With r2SCAN+U, we obtain for 2H-BaNiO3(20-21) [P6_3/mmc] (terminated by half a plane of Ni, with O beneath) a tensile surface stress averaged over directions of 1.1 N/m.

Calculations on SrZn2AlSn [I4mm] with r2SCAN yield a field gradient Vzz (Sr) of 1.99 ×10²¹ V/m², a field gradient's asymmetry (Sr) of 0.00, a quadrupole coupling size (Sr) of 14.7 MHz, a highest NQR line (Sr) of 2.45 MHz, a field gradient Vzz (Zn) of -3.33 ×10²¹ V/m² and a field gradient's asymmetry (Zn) of 0.36.